MnCoSi4 (P4/mmm, no. 123)
functional: HSE06
density of electronic states g(E) within roughly 0.2 eV on either side of the Fermi level: 0.216 states/eV per atom
spin polarization around the Fermi energy: -55.04 %
elastic constant C11: 148.8 GPa
elastic constant C12: 280.9 GPa
elastic constant C13: 104.1 GPa
elastic constant C33: 446.7 GPa

FrIBr2 (R-3m, no. 166)
functional: r2SCAN+rVV10
pressure derivative of the band gap: -73.1 meV/GPa
theoretical band-gap deformation potential dE_g/d ln V: 1.02 eV
theoretical change in the smallest direct energy gap per unit volumetric strain: 0.52 eV
bulk modulus: 13.9 GPa